HSE06 predicts that NaNb₃Te₄O₁₆ (P2₁/m) has a calculated E_g of 3.19 eV.
HSE06 predicts that Cs₂UOBr₅ (I4mm) has a calculated E_g of 3.66 eV.
HSE06 gives MgCdS2 (R3m) (-0.75% biaxial strain in the (0001) plane) a calculated E_g of 2.97 eV.
HSE06 predicts that PtZnPb2O6 (R3) has a calculated E_g of 0.90 eV.
RS-DDH gives Al₃As₂Sb (P3m1) (biaxially strained by -1% in the (0001) plane) a calculated E_g of 1.15 eV.
HSE06 predicts that HfTi₃Si₄ (Pm) has a calculated E_g of 0.00 eV.
MS2 predicts that SnV2S5Te (P3m1) has a calculated E_g of 0.00 eV.
LDA gives Ni2In (Cmcm) (-1.5% uniaxial strain along [100]) a calculated E_g of 0.00 eV.